First-principles data

According to r2SCAN meta-GGA, B1 Co9 [Cmcm] has a cell volume V (Z = 4) of 414.8 Å³. At the rev-vdW-DF2 level, ScGeSbTe4 [R3m] shows a cell volume V (hexagonal axes, Z = 3) of 625.6 Å³ and a volume per atom of 29.79 Å³. According to HSE06 hybrid DFT, Al1 Ga1 K2 Te4 [I-42m] has a cell volume V of 525.7 Å³ and a number of atoms in the cell of 16. At the rVV10 level, BiI3-type FeCl3 shows a cell volume V (hexagonal axes) of 548.5 Å³ and a number of formula units Z of 6.